r2SCAN meta-GGA run on Bi₂Mg₂Te₅ in P3̄m1, no. 164 finished: distance from the electrons' edge to the other spin's = 0.00 eV, electrons' distance to the next band at their edge = 0.73 eV, holes' least distance to the next band, among the states near their edge = 0.67 eV, hole mass in the lightest direction = 0.25 mₑ, hole mass in the heaviest direction = 0.41 mₑ, distance from the holes' edge to the other spin's = 0.00 eV